half-Heusler DyNiBi, temperature: 600 K; r2SCAN; lattice component of thermal conductivity (κ_l) 4.9 W/m-K; phonon thermal conductivity of the isotopically pure crystal 4.9 W/m-K; lattice thermal conductivity at a grain size of 100 nm 3.8 W/m-K; thermal diffusivity α (lattice only) 2.6 mm²/s; isochoric heat capacity per unit volume 1.86 MJ/(m³ K); specific-heat-weighted anharmonic phonon linewidth in percent of frequency 1.9
Ti₂InN(0001)/Ir(111) interface; r2SCAN+rVV10; work per unit area to separate the interface into two free surfaces 6.52 J m-2; smallest cross-interface atomic separation 2.41 Å; ΔΦ (film relative to the substrate) -0.71 eV
Rb2TlMo3F12 (C2/m); r2SCAN+U; average atomic basin volume of rubidium from Bader analysis 29.0 Å³; average atomic basin volume of thallium from Bader analysis 28.9 Å³; average atomic basin volume of molybdenum from Bader analysis 12.9 Å³; average atomic basin volume of fluorine from Bader analysis 16.0 Å³
rutile tin(IV) oxide, Na_{Sn}; r2SCAN with HSE06 band edges (remark: further charges may be stable); number of unpaired electrons (q = 0) 1; number of unpaired electrons (q = -1) 2; number of unpaired electrons (q = -2) 1; number of unpaired electrons (q = -3) 0.00
scheelite SrWO4 (I41/a), +0.8% uniaxial strain along [110]; r2SCAN; strain energy E_s 0.292 meV/atom; uniaxial normal stress (compression negative) 0.796 GPa
BaRuCl₆ (C2/c, monoclinic); r2SCAN+rVV10; theoretical minimum vertical gap between the valence and conduction bands 0.57 eV
hexagonal triberyllium dinitride; the RPA on formation and cohesion (on r2SCAN's orbitals); E_coh (RPA) 5.02 eV/atom; RPA energy of formation ΔE_f -1.19 eV/atom [experiment: formation enthalpy -571.1 kJ/mol (hexagonal, 298.15 K)]
AuCu₂Li (I4̄m2, tetragonal); HSE06; frequency of the lowest Γ-point optical mode (negative values denote imaginary frequencies) 97.73 cm^-1
osmium tetraoxide (I4̄2m, tetragonal), pressurized to 6 GPa; LDA; theoretical smallest valence-to-conduction band gap at the same k-point 2.851 eV
BiSbTe₃ (P2/m, monoclinic), Sn_{Sb}, in the growth environment that most promotes this defect; r2SCAN+rVV10 with HSE06 band edges; energy of defect formation with the Fermi level at the gap centre -0.05 eV
HfNi₁₅Zn₄ (P4/mmm, tetragonal); r2SCAN; Hf magnetic moment -0.06 μB
Ca₂Rh₂InSn₃ (Cm, monoclinic); r2SCAN; average interband ε₂ between 800 and 2500 nm 27
Y4Sc3Pd2 (C2/m); r2SCAN; total magnetic moment per atom 0.00 Bohr magnetons per atom
Ti₁₂CuIn₃ (P4/mmm, tetragonal); r2SCAN; shortest Ti–Cu distance 2.77 Å; minimum Ti–Ti interatomic distance 2.77 Å; shortest Ti–In distance 2.95 Å
Ba2Ca2ZnCu (Pm), on the lattice of Ba2Ca2ZnCd; LDA (remark: doubtful: it relaxed to a cell whose proportions differ from the given one's by over 8%); average DOS within approximately ±0.2 eV of the Fermi level 0.937 states/eV per atom
GaCr₂Ti₂S₈ (Imm2, orthorhombic); r2SCAN; heat of formation -1.24 eV/atom
Pr2Co6Al19 (C2/m); r2SCAN; ρλ product along the least favorable axis 98.7 ×10⁻¹⁶ Ω m²
ruthenium tetraphosphide (P2₁/c, monoclinic), (120) surface plane; r2SCAN; E_surf 1.41 J m-2
Mo₂W₇ (P3̄m1, trigonal), lattice fixed to that of Ti₂W₇; LDA; theoretical energy gap 0.00 eV
Zn2SeS (P-4m2); r2SCAN; modulus of rigidity (G) 33 GPa; E 85 GPa
Li₂TlPO₄ (I4̄2m, tetragonal), [100] axis strained uniaxially by -1%; PBEsol; volume per atom 12.3 Å3/atom
Sr₂YSnO₆ (P2₁/c, monoclinic), 119Sn Mössbauer spectrum; r2SCAN; isomer shift (IS) at the Sn site relative to CaSnO₃ or SnO₂ 0.08 mm/s; Sn quadrupole splitting -0.11 mm/s; V_zz at the Sn nucleus 1.29 ×10²¹ V/m²; Sn quadrupolar asymmetry parameter η_Q 0.41
Sr2Zn3 (Cmcm); r2SCAN; minimum Zn–Zn interatomic distance 2.58 Å; shortest Sr–Zn distance 3.27 Å
K₂SrNi(NO₂)₆ (Fm3̄, cubic); r2SCAN+U; V_zz at the K nucleus 0.00 ×10²¹ V/m²; V_zz at the Sr nucleus 0.00 ×10²¹ V/m²; V_zz at the Ni nucleus 0.00 ×10²¹ V/m²; V_zz at the N nucleus -10.1 ×10²¹ V/m²; N quadrupolar asymmetry parameter η_Q 0.31; magnitude of the N quadrupole coupling constant 4.99 MHz
La3Ni8Ag (R3m); r2SCAN; modulus of rigidity (G) 36.6 GPa; E 99.4 GPa; Poisson's ratio (μ) 0.36; mass density 8.91 g/cm3; B 116 GPa; universal anisotropy index (5G_V/G_R + K_V/K_R − 6) 0.24
Na₃BiSe₃ (I4̄3m, cubic); r2SCAN+rVV10; maximum M_2 (longitudinal acoustic mode) 75.86 10⁻¹⁵ s³/kg; maximum n⁷p²/(ρv) for Brillouin scattering 749 10⁻⁹ m² s/kg; pressure derivative of the average refractive index (dn/dP) 45.63 10⁻³ per GPa; max. stress optical coefficient (SOC) 37.67 per TPa
LaCuON (P4/nmm, tetragonal); r2SCAN + SOC; μ₀M_spin 0.20 T
MgPd₄Pt₄ (I4/mmm, tetragonal); r2SCAN; elastic constant C11 288 GPa; elastic constant C12 130 GPa; elastic constant C13 181 GPa; elastic constant C33 263 GPa; elastic constant C44 104 GPa; elastic constant C66 55.0 GPa
TaW7 (Pm-3), Hf substituting for Ta, 1 in 8; PBEsol (remark: doubtful); average DOS within approximately ±0.4 eV of the Fermi level 0.514 states/eV per atom
YBiO₃ (R3c, rhombohedral), hole transport; r2SCAN + SOC; peak relaxation-time-normalized power factor at 300 K 15 ×10¹⁰ W/(m K² s); peak relaxation-time-normalized power factor at 600 K 25 ×10¹⁰ W/(m K² s); peak relaxation-time-normalized power factor at 900 K 25 ×10¹⁰ W/(m K² s)
FrAgF₅ (C2/m, monoclinic); r2SCAN; distance from fluorine to the closest atom in its first coordination shell 1.908 Å; longest F–X distance (X = first-shell neighbor) 2.108 Å
Y2FeGe4 (Amm2); r2SCAN; average atomic basin volume of yttrium from Bader analysis 15.8 Å³; average atomic basin volume of iron from Bader analysis 13.8 Å³; average atomic basin volume of germanium from Bader analysis 23.0 Å³